First-principles data

When a neutral Co antisite on the Hf site (CoHf) in tetragonal Al₃Co₄Hf [P4/mmm, No. 123] (32-atom cell) is calculated with DFT-PBEsol, the mean outward relaxation of the nearest neighbours around the defect is -0.069 angstrom and the maximum atomic displacement in the host lattice is 0.071 angstrom.
When monoclinic GdCsP₄O₁₂ [P2₁/c, No. 14] is calculated with DFT (r2SCAN), the convex hull distance ΔE_hull is 0.0 meV per atom, the cohesive energy (E_coh) is 5.57 eV per atom and the crystal density is 4.03 g/cm3.